Calculated properties

Mo₆NiGa (Pm3̄) | BEEF-vdW | cell volume (Z = 1): 120.4 Å³
MgCd₂ZnSe₄ (P4̄2m) | GAM | cell volume: 229.8 Å³ | number of atoms in the cell: 8
rutile iridium(IV) oxide | PET-OMAD-S (machine-learned potential) | cell volume (Z = 2): 63.15 Å³
monoclinic wolframite-type cupric tungstate | MACE-MPA-0 (machine-learned potential) (remark: not the ground state) | cell volume (12 atoms): 139.6 Å³ | volume per atom: 11.63 Å³
IrInO₄ (P2₁/c) | r2SCAN meta-GGA | cell volume (12 atoms): 142.0 Å³
BaPdIn (P-6m2) | DFT-LDA | cell volume (3 atoms): 83.84 Å³
GaSe (gallium monoselenide) (Fm3̄m) | PBEsol+D3(BJ) | cell volume: 154.2 Å³ | number of atoms in the cell: 8
GeGaInTe₄ (I4̄m2) | MACE-MPA-0 (machine-learned potential) | cell volume: 421.0 Å³ | number of atoms in the cell: 14
InCu₃O₂ (R3̄m) | DFT (PBEsol) | cell volume (hexagonal axes): 277.8 Å³ | number of atoms in the cell: 18 | volume per atom: 15.43 Å³
In₆GaBN₈ (P4̄2m) | MACE-MPA-0 (machine-learned potential) | cell volume: 219.1 Å³ | number of atoms in the cell: 16 | volume per atom: 13.70 Å³
SrPbSc4O8 (Amm2) | MACE-MPA-0 (machine-learned potential) | cell volume: 366.8 Å³ | number of atoms in the cell: 28
TaNi₁₃Pd₂Al₄ (P4/mmm) | r2SCAN meta-GGA | cell volume: 233.0 Å³ | number of formula units Z: 1 | volume per atom: 11.65 Å³
YScGaN₃ (Imm2) | r2SCAN meta-GGA | cell volume: 143.4 Å³ | number of formula units Z: 2
CuC₅O₂N₂H₃Br (Pmc2₁) | r2SCAN+rVV10 | cell volume (Z = 2): 334.6 Å³
BaNCSCl (P2₁/m) | DFT (PBE) | cell volume (10 atoms): 244.0 Å³
MgThBr₆ (C2/m) | PET-MAD-S 1.6+D3(BJ) (machine-learned potential) | cell volume (Z = 2): 523.5 Å³ | volume per atom: 32.72 Å³